compound, space group, functional, remark, result
trigonal Ge₄₀Sb₇, "P31m, trigonal", r2SCAN+rVV10, -, net magnetic moment 0.00 μB per formula unit
orthorhombic Bi₂NiO₅, "Pna2₁, orthorhombic", r2SCAN+U+rVV10, -, total magnetic moment per formula unit 0.00 μB
NaAgFeBr4, P2/m, WC, another spin order may be lower, total spin moment 4.00 μB/formula unit
rhombohedral InCoF₆, "R3̄, rhombohedral", WC, other calculations of this phase find no net moment, net moment 4.0 μB/formula unit
rhombohedral Ni₄Al₇Se₂, "R3̄m, rhombohedral", r2SCAN, -, net magnetic moment 0.00 μB per formula unit
rhombohedral MgSi(BO₃)F₃, "R3, rhombohedral", r2SCAN+rVV10, -, magnetic moment 0.00 μB per formula unit
orthorhombic CsTa₁₃GaTe₄, "Pmmm, orthorhombic", r2SCAN, -, magnetic moment 0.00 μB/formula unit
monoclinic BiCrI₆, "C2, monoclinic", rVV10, -, magnetic moment per formula unit 3.00 μB
cubic V₄AgTe₈, "F4̄3m, cubic", r2SCAN, -, total magnetic moment per formula unit 6.94 μB
rhombohedral Li₃Ca₉Nd₃Mg₃₄Zn₉, "R3m, rhombohedral", r2SCAN, 4f moments left out, magnetic moment 0.00 μB/formula unit
rhombohedral Zn₁₆Ti₁₅WO₄₈, "R3, rhombohedral", r2SCANh, the magnetic order is undecided, total magnetic moment per formula unit 2.00 μ_B
tetragonal W₂CoNi, "P4/mmm, tetragonal", LAK, not the ground state, total spin moment 2.02 μB per formula unit
rhombohedral GeO₂ (germanium dioxide), "R3̄, rhombohedral", r2SCAN, -, net moment per formula unit 0.00 μB
monoclinic Pt₈Ir₂Te₃Se₁₇, "Pm, monoclinic", r2SCAN, -, net moment per formula unit 0.00 μB
InSn5Sb6, P3m1, r2SCAN+rVV10, -, total magnetic moment 0.00 μB/formula unit
hexagonal MoO₂F, "P6₃/m, hexagonal", r2SCAN+U, the magnetic order is undecided, magnetic moment per formula unit 0.33 μB